{"formula": "ZnGeCl₆", "sg": "R3̄", "xc": "DFT (PBE)", "conventional cell volume (hexagonal axes, 24 atoms) [Å³]": 544.9, "volume per atom [Å³]": 22.70}
{"formula": "V4Au", "sg": "I4/m", "xc": "hybrid DFT (HSE06)", "conventional cell volume [Å³]": 137.9, "number of formula units Z": 2}
{"formula": "GaS (gallium(II) sulfide)", "sg": "R3̄m", "xc": "PBE+D3(BJ)", "conventional cell volume (hexagonal axes) [Å³]": 258.0, "number of formula units Z": 6, "volume per atom [Å³]": 21.50}
{"formula": "Ca₃Bi₂Br₆", "sg": "R3̄m", "xc": "vdW-DF-cx", "conventional cell volume (hexagonal axes) [Å³]": 1117, "number of atoms in the cell": 33}
{"formula": "Hg₂TeS", "sg": "R3̄m", "xc": "DFT-LDA", "conventional cell volume (hexagonal axes) [Å³]": 276.2, "number of formula units Z": 3}
{"formula": "LiTl", "sg": "Pm3̄m", "xc": "MACE-MPA-0 (machine-learned potential)", "conventional cell volume [Å³]": 42.10, "number of atoms in the cell": 2}
{"formula": "Sr₃Cu₂Si₂", "sg": "C2/m", "xc": "DFT (r2SCAN)", "conventional cell volume (Z = 2) [Å³]": 359.9, "volume per atom [Å³]": 25.71}
{"formula": "Li5Ag", "sg": "C2/m", "xc": "DFT (PBEsol)", "conventional cell volume (12 atoms) [Å³]": 206.5}
{"formula": "La2CoMnO6", "sg": "C2/m", "xc": "DFT (r2SCAN)", "conventional cell volume [Å³]": 233.4, "number of formula units Z": 2}
{"formula": "Cu₃MoAs₂", "sg": "P4̄m2", "xc": "MS-B86bl", "conventional cell volume (Z = 1) [Å³]": 86.72}
{"formula": "Ca₅Pb₂MgBr₁₆", "sg": "Cm", "xc": "HSEsol", "conventional cell volume (Z = 2) [Å³]": 1636}
{"formula": "Y₂NiS₅", "sg": "P2₁/m", "xc": "r²SCAN+rVV10", "conventional cell volume [Å³]": 613.8, "number of formula units Z": 4}
{"formula": "RbNiScCl₆", "sg": "P312", "xc": "r²SCAN+U+rVV10", "conventional cell volume (9 atoms) [Å³]": 253.2, "volume per atom [Å³]": 28.13}
{"formula": "Cs₂HgSn₃S₈", "sg": "P2₁2₁2₁", "xc": "vdW-DF3-opt2", "conventional cell volume [Å³]": 1673, "number of formula units Z": 4}
{"formula": "GeSiCSn", "sg": "Pmm2", "xc": "SevenNet-0 (machine-learned potential)", "remark": "doubtful: it relaxed to a cell whose proportions differ from the given one's by over 8%", "conventional cell volume (Z = 1) [Å³]": 71.59}
{"formula": "Mo₆RuAg", "sg": "Pm3̄", "xc": "DFT (PBEsol)", "conventional cell volume (8 atoms) [Å³]": 121.9, "volume per atom [Å³]": 15.24}